DFT results

At the AM05 level, W8SiGe3 (space group P422, No. 89) shows a volume of the conventional unit cell of 178.1 Å³ and a number of formula units Z of 1. At the PBE level, CaNi6As4 (space group P-6m2, No. 187) shows a volume of the conventional unit cell (Z = 1) of 153.8 Å³ and a volume per atom of 13.98 Å³. At the r2SCAN level, Rb3AuSi4 (space group Pmmn) shows a volume of the conventional unit cell (16 atoms) of 512.0 Å³. According to r2SCAN, ordered In0.5Al0.5N (space group R-3m, No. 166) has a volume of the conventional unit cell (hexagonal axes) of 125.3 Å³ and a number of atoms in the cell of 12.